First-principles data

MACE-MPA-0 (machine-learned potential) run on CdIn2SiAs4 (I-42m, No. 121), neutral Cd-on-In antisite (Cd_In), 32-atom cell, μi = μi(pure element) finished: formation energy E_f = 0.2 eV
r²SCAN+rVV10 run on Ba10Bi4O3 (I4/mmm, No. 139) finished: average self-force constant of Ba = 54 N/m, average self-force constant of Bi = 50 N/m, average self-force constant of O = 54 N/m
r²SCAN+rVV10 run on Sb2Te3 (P-3m1, No. 164) finished: E_above_hull = 0.0 meV atom⁻¹, cohesive energy = 2.75 eV atom⁻¹, theoretical density = 6.23 g/cm3, E_form (SOC) = -0.120 eV atom⁻¹; vs expt.: Sb2Te3 (R-3m): cohesive energy = 2.53 eV per atom (heats of formation), density = 6.57 g/cm³; Sb2Te3 (rhombohedral, R-3m): formation enthalpy = -56.5 kJ/mol, or -0.117 eV/atom (298 K)
r²SCAN+rVV10 with HSE06 band edges run on PbIBr (Pnma, No. 62), O atom occupying a Br lattice site (O_Br) finished: (+1/-1) level relative to the valence band maximum = 0.66 eV, (+1/-1) level's depth below the conduction band minimum = 2.60 eV
r²SCAN run on K2RhOs3O12 (R-3m) finished: volume = 14 A^3/atom
HISS run on CoPtNi6 (P-6m2, No. 187) finished: calculated band-gap energy = 0.0 eV
r²SCAN run on (0 0 1) LaZn2InAl surface (I-4m2, No. 119), terminated by half a plane of La over Zn finished: surface energy σ = 1.6 J/m2
r²SCAN run on Ba3SrZn2 (P4/mmm, No. 123) finished: net magnetic moment μ = 0.1 μ_B/atom